[r2SCAN] tetragonal AgAlCd₂O₄ [I4̄2m]: highest polar longitudinal frequency = 758 cm-1
[r²SCAN+U and HSE06] trigonal Mg₂Mn₂O₉Ta₂ [P3̄c1]: highest polar longitudinal frequency = 794 cm-1
[r²SCAN and HSE06] orthorhombic Gd₃InO₆ [Cmc2₁]: highest polar longitudinal frequency = 646 cm-1
[PBEsol+U] tetragonal MoO₅V [P4/n]: highest polar longitudinal frequency = 1015 cm-1
[r2SCAN] orthorhombic CaCrMg₂N₄ [Pmn2₁]: highest polar longitudinal frequency = 907 cm-1
[r²SCAN and HSE06] monoclinic Cu₃Mo₂O₁₀ [P2₁/c]: highest polar longitudinal frequency = 979 cm-1
[r2SCAN] rock-salt LiBr [Fm-3m]: highest polar longitudinal frequency = 335 cm-1 [experiment: zone-centre LO phonon = 325 cm⁻¹ (NaCl type, infrared reflectivity oscillator fit)]
[r²SCAN and r²SCAN+rVV10] triclinic Ba₂SSe₃ [P1]: highest polar longitudinal frequency = 358 cm-1
[r2SCAN] BaAu2F8 [I-4]: highest polar longitudinal frequency = 640 cm-1
[r²SCAN+U and HSE06] Y2Cr2O7 [I41/a]: highest polar longitudinal frequency = 748 cm-1
[r²SCAN+U and HSE06] orthorhombic CoCsO₂ [Cmce] (remark: has imaginary modes): highest polar longitudinal frequency = 818 cm-1
[r²SCAN and r²SCAN+rVV10] trigonal Sn₂SrTe₃ [P3̄m1]: highest polar longitudinal frequency = 161 cm-1
[r2SCAN] orthorhombic B₄LiNaO₇ [Fdd2]: highest polar longitudinal frequency = 1492 cm-1
[r²SCAN and HSE06] monoclinic CaF₆Nb [C2/m]: highest polar longitudinal frequency = 656 cm-1
[r2SCAN] orthorhombic CuS₂SeSrY [Cmcm]: highest polar longitudinal frequency = 305 cm-1
[r2SCAN] Ba2V2O7 [C2/m]: highest polar longitudinal frequency = 951 cm-1
[r²SCAN+U and HSE06] monoclinic FeNiO₁₂V₄ [C2]: highest polar longitudinal frequency = 1027 cm-1
[r2SCAN] orthorhombic Dy₂OS₂ [Pnma]: highest polar longitudinal frequency = 538 cm-1
[r²SCAN and HSE06] hexagonal AlFeS₇Y₃ [P6₃]: highest polar longitudinal frequency = 501 cm-1
[r2SCAN] monoclinic Ca₂P₂Se₆ [P2₁/c]: highest polar longitudinal frequency = 475 cm-1
[r2SCAN] Cu2CdSiSe4 [I-42m]: highest polar longitudinal frequency = 421 cm-1
[r²SCAN+U and HSE06] perovskite ErFeO₃: highest polar longitudinal frequency = 675 cm-1
[r²SCAN and HSE06] monoclinic MgNd₂O₆Ru [P2₁/c]: highest polar longitudinal frequency = 712 cm-1
[r²SCAN and HSE06] rhombohedral La₂MgO₆Ru [R3̄]: highest polar longitudinal frequency = 708 cm-1